Calculated properties

Calculations on cubic C2 Ta1 Ti1 in Fd-3m, No. 227 with DFT-PBE (remark: doubtful: it includes the strain energy of another functional's geometry) yield an energy of formation of -0.8 eV/atom.